First-principles data

1. KPH2 in Imm2: DFT (r2SCAN) (remark: without LO-TO splitting) highest zone-center phonon frequency 2337 cm⁻¹